First-principles data

We ran r2SCAN meta-GGA on a Sn4SeTe3(010) slab (P2/c) (slab thickness = 8.8 Å) and found that its surface ionization energy is 4.39 eV.
When Ba3WP4 (Pbca) is calculated with r2SCAN+rVV10, the nearest neighbours (W–P) is 2.26 Å and the nearest neighbours (Ba–P) is 3.06 Å.
When a neutral vacancy on the Mo sublattice in WMoAl2 (P4mm) (32-site supercell) is calculated with HSE06 hybrid DFT, the density of states within about 0.4 eV of the Fermi level is 0.355 states/eV per atom.
We ran r2SCAN+rVV10 on Tl2HgI2Br2 (Ama2) and found that its energy above hull is 18 meV/atom, its cohesive energy is 2.29 eV/atom, its density is 6.76 g/cm³ and its formation energy with spin-orbit coupling is -0.625 eV/atom.
We ran GGA-PBEsol on Sc5SbP4 (Immm) and found that its volume is 19.3 Å³ per atom.
When Mn3N4 (Pnma) is calculated with r2SCAN meta-GGA, the shear modulus is 100 GPa and the Young's modulus is 256 GPa.
When Ba2AcPuO6 (P21/c) is calculated with r2SCAN meta-GGA, the energy above hull is 0.0 meV/atom, the cohesive energy is 6.05 eV/atom, the density is 7.76 g/cm³ and the formation energy with spin-orbit coupling is -3.299 eV/atom.
We ran r2SCAN+U on Hg2NiTeO6 (R-3) and found that its largest spin moment within a sphere is 1.73 μB.
When Ca11Si4O18S (I4/mmm) is calculated with r2SCAN meta-GGA, the density is 3.02 g/cm³. In experiments on Ca11Si4O18S (jasmundite, I-4m2), the density is 3.03 g/cm³.
We ran r2SCAN meta-GGA on Sr13Y6F43 (R3) and found that its mean Bader charge (Sr) is 1.73 e, its mean Bader charge (Y) is 2.32 e and its mean Bader charge (F) is -0.85 e.
When Sc5Al2 (R-3m) is calculated with r2SCAN meta-GGA, the states at the Fermi level per eV per atom of its element (Sc 3d) is 0.96 and the states at the Fermi level per eV per atom of its element (Al 3p) is 0.28.
We ran r2SCAN+U on triple perovskite barium cobalt niobate and found that its mean Bader basin volume (Ba) is 21.4 Å³, its mean Bader basin volume (Co) is 9.1 Å³, its mean Bader basin volume (Nb) is 8.9 Å³ and its mean Bader basin volume (O) is 12.8 Å³.
We ran r2SCAN+rVV10 on Rb2MgSnCl6 (Fm-3m) and found that its field gradient Vzz (Rb) is 0.00 ×10²¹ V/m², its field gradient Vzz (Mg) is 0.00 ×10²¹ V/m², its field gradient Vzz (Sn) is 0.00 ×10²¹ V/m², its field gradient Vzz (Cl) is 8.01 ×10²¹ V/m², its field gradient's asymmetry (Cl) is 0.00 and its quadrupole coupling size (Cl) is 15.8 MHz.
We ran r2SCAN+rVV10 on C6H10O3 (P-1) and found that its electron density of states mass is 7.2 m_e, its effective density of conduction states at 300 K is 4.8e+20 per cm³, its distance to the next conduction band is 0.07 eV, its hole mass is 3.1 m_e, its hole density of states mass is 3.6 m_e and its effective density of valence states at 300 K is 1.7e+20 per cm³.
We ran Meep, on r2SCAN with the gap of HSE06 on Mg5ZrTa2N8 (P-1) and found that its wire-grid extinction ratio at 193 nm is 42.5 dB and its wire-grid transmittance at 193 nm is 27 %.
We ran MACE-MPA-0 (machine-learned potential) on Pt2SeS (P4/mmm) and found that its formation energy is 0.05 eV per atom.
We ran r2SCAN meta-GGA on ScZr3N4 (Pm-3m) and found that its resistivity rise at 300 K is 0.45 % per K, its resistivity at 77 K is 0.94 μΩ cm, its resistivity of 8nm wire along best of three axes at 300 K is 20 μΩ cm, its current weighted mean free path at 300 K is 6.8 nm, its Drude lifetime at 300 K is 6.5 fs and its electronic thermal conductivity by Wiedemann Franz at 300 K is 58 W/(m K).
When Tl4GeS4 (Cc) is calculated with r2SCAN+rVV10 (remark: without LO-TO splitting), the highest zone-center phonon frequency is 377 cm⁻¹.
We ran r2SCAN meta-GGA on La6PdZn (I4/mmm) and found that its states at the Fermi level per eV per atom of its element (La 5d) is 0.90, its states at the Fermi level per eV per atom of its element (La 4f) is 0.11, its states at the Fermi level per eV per atom of its element (Pd 4d) is 0.25 and its states at the Fermi level per eV per atom of its element (Zn 3d) is 0.009.
When electrons in KAsO2 (Pbcm) is calculated with HSE06+SOC, the Seebeck coefficient at 300 K (doping 1e+18 per cm³) is -704 μV/K, the Seebeck coefficient at 300 K (doping 1e+19 per cm³) is -506 μV/K, the Seebeck coefficient at 300 K (doping 1e+20 per cm³) is -311 μV/K and the Seebeck coefficient at 300 K (doping 1e+21 per cm³) is -135 μV/K.
When CdI2-type titanium ditelluride (uniaxially strained by +1.5% along [1-100]) is calculated with HSE06+D3(BJ), the lowest optical phonon at the zone centre (negative if imaginary) is 113.0 cm⁻¹.
When holes in Ba3BN3 (P4/mmm) is calculated with HSE06+SOC, the highest power factor over relaxation time (with a coefficient of at least 100 microvolt per K, 300 K) is 14 ×10¹⁰ W/(m K² s).
When BaMgMnF7 (P21/c) is calculated with r2SCAN+U, the quadrupole coupling size (Mg) is 4.55 MHz, the highest NQR line (Mg) is 1.28 MHz, the field gradient Vzz (Mn) is 8.19 ×10²¹ V/m², the field gradient's asymmetry (Mn) is 0.74, the quadrupole coupling size (Mn) is 65.3 MHz and the highest NQR line (Mn) is 18.1 MHz.
When GdScGe2O7 (C2) is calculated with r2SCAN meta-GGA, the elastic constant (C11) is 265 GPa, the elastic constant (C12) is 93.8 GPa, the elastic constant (C13) is 111 GPa, the elastic constant (C22) is 166 GPa, the elastic constant (C23) is 105 GPa and the elastic constant (C33) is 198 GPa.